DFT results

Q: What does r2SCAN+rVV10 give for monoclinic SnSSe (space group P2_1/m)?
A: The mean distance d_avg of the 6 nearest atoms from the Sn site is 2.642 Å.